First-principles data

| Formula | Space group | Functional | Result |
|---|---|---|---|
| NbNF | Cmmm | MACE-MPA-0 (machine-learned potential) | unit cell volume (Z = 4) 160.9 Å³ |
| Au<sub>2</sub>Cu<sub>3</sub> | R-3m | EAM (force field) | volume of the unit cell (hexagonal axes, Z = 3) 213.6 Å³ |
| BaBi<sub>2</sub>O<sub>6</sub> | P-31m | HSE06 | unit-cell volume 155.8 Å³; number of formula units Z 1 |
| In<sub>3</sub>Se<sub>4</sub> | P-3m1 | r2SCAN+rVV10 | volume of the unit cell (Z = 1) 202.3 Å³; volume per atom 28.90 Å³ |